First-principles data

crystal  symmetry  case  functional  remark  result
Co2Fe0.75Zr0.25Al  Fm-3m  random alloy  r²SCAN  -  volume per atom 12.0 Å3/atom
Ca3Al2Si2  Immm, no. 71  -  r²SCAN  -  calculated energy gap 0.00 eV
Co6InAs4  P-6m2, no. 187  -  r²SCAN  -  magnetization M 0.00 μB/atom
Mo3Cr5  P4/mmm  -  MACE-MPA-0 (machine-learned potential)  -  GH 104.3 GPa; VRH-averaged elastic modulus E 278.3 GPa; C11 490.1 GPa; C12 175.7 GPa; C13 178.9 GPa; C33 473.6 GPa
Bi2InS4I (010)  C2/m, no. 12  5.9 Å film  GGA-PBEsol  -  surface electron affinity 4.30 eV
ZnAlCrO4  Imma  at 600 K  r²SCAN+U  -  κL ∥ a (within one 100 nm grain) 9.1 W/m-K; phonon thermal conductivity in the b direction inside one 100 nm grain 9.1 W/m-K; intragranular κ_lat along the c axis (grain size 100 nm) 8.8 W/m-K
C27H34N6RuSi3  R3, no. 146  -  r²SCAN+rVV10  -  convex hull distance ΔE_hull 205 meV per atom; cohesive energy (E_coh) 4.85 eV per atom; calculated density 1.45 g/cm³
Li4Al3Si3O12Cl  P-43n, no. 218  -  r²SCAN  -  mean Bader charge on lithium atoms 0.91 e; mean Bader charge on aluminum atoms 2.57 e; mean Bader charge on silicon atoms 3.33 e; mean Bader charge on oxygen atoms -1.70 e; mean Bader charge on chlorine atoms -0.90 e
Zr6Co5Rh  Cmmm, no. 65  -  r²SCAN+SOC  -  spin magnetization 0.33 T
Cs2Li2GeO4  P-1, no. 2  holes  r²SCAN+SOC  The holes are so heavy that they may hop rather than move in bands, which the calculation assumes  peak thermoelectric power factor per relaxation time at 300 K 7.3 ×10¹⁰ W/(m K² s); peak thermoelectric power factor per relaxation time at 600 K 8.9 ×10¹⁰ W/(m K² s); peak thermoelectric power factor per relaxation time at 900 K 9.0 ×10¹⁰ W/(m K² s)
ZnPd2Cu  Fm-3m, no. 225  +1.6% biaxial strain in the (110) plane  r²SCAN  without LO-TO splitting  ω_max(Γ) 214 cm^-1
Y5Mg4In17Sn4N30  P3, no. 143  temperature: 300, grain: 50  Boltzmann equation in PET-MAD, on a structure that the potential relaxed and DFT didn't  -  four-phonon scattering fraction for heat-carrying phonons at 300 K (BTE, MLIP) 6.0 %; thermal-conductivity-weighted median phonon mean free path at 300 K from the BTE with a machine-learning interatomic potential 245.8 nm; κ_lat (a axis, 300 K, MLIP-BTE) 22.87 W/m-K; lattice thermal conductivity κb at 300 K from BTE calculations with an ML potential 22.87 W/m-K; κph ∥ c (300 K, BTE, ML potential) 15.35 W/m-K; direction-averaged κL for 50 nm grains at 300 K from the phonon BTE with an MLIP 5.40 W/m-K